Simulation summary

| Formula | Space group | Functional | Electronic part of the relative permittivity after widening the bandgap to that of HSE06 | ε_static (Eg widened to the HSE06 value) |
|---|---|---|---|---|
| CsRb2BP2 | C2/c | PBEsol, with the gap widened to HSE06's | 4.1 | 9.4 |